r2SCAN predicts that ThCu2Ge2 (space group I4/mmm) has a unit cell volume (10 atoms) of 175.4 Å³ and a volume per atom of 17.54 Å³.
r2SCAN+rVV10 predicts that ScTe (space group Fm-3m) has a unit cell volume (8 atoms) of 201.2 Å³.
PBE predicts that PbCaSn2O6 (space group I-42m) has a unit cell volume (20 atoms) of 269.8 Å³.
r2SCAN+D3(BJ)-ATM predicts that MgAgPdAu (space group Pmmm) has a unit cell volume of 64.78 Å³ and a number of formula units Z of 1.
r2SCAN predicts that Li8SnGeO8 (space group Amm2) has a unit cell volume (36 atoms) of 358.6 Å³.
r2SCAN+rVV10 predicts that InSeBr (space group Pmmn) has a unit cell volume of 166.9 Å³, a number of atoms in the cell of 6 and a volume per atom of 27.82 Å³.
r2SCAN+rVV10 gives Cs3TaTe4 (space group I-43m) a unit cell volume (Z = 2) of 748.6 Å³ and a volume per atom of 46.79 Å³.
r2SCAN+rVV10 predicts that TlAlSi2Te5 (space group P1) has a unit cell volume (9 atoms) of 297.1 Å³.
LDA predicts that PbAg2Se2 (space group P-3m1) has a unit cell volume (5 atoms) of 115.0 Å³.
MACE-MPA-0 (machine-learned potential) predicts that CdSe (space group P42/mnm) has a unit cell volume of 253.1 Å³, a number of formula units Z of 4 and a volume per atom of 31.64 Å³.
r2SCAN+rVV10 gives BaThPb2 (space group Fm-3m) a unit cell volume of 536.2 Å³ and a number of formula units Z of 4.
PBEsol predicts that MgZn3Te4 (space group P3m1) has a unit cell volume (8 atoms) of 233.5 Å³ and a volume per atom of 29.19 Å³.
HSE06 predicts that K2NiF4-type Ca2GeO4 has a unit cell volume (14 atoms) of 163.4 Å³.
r2SCAN predicts that CuSc3O5 (space group P-6m2) has a unit cell volume (Z = 1) of 113.8 Å³ and a volume per atom of 12.64 Å³.
PBEsol predicts that PdSb2 (space group Fm-3m) has a unit cell volume (12 atoms) of 279.1 Å³.
PBEsol gives MnRh5Cu2 (space group I4/mmm) a unit cell volume of 204.7 Å³ and a number of formula units Z of 2.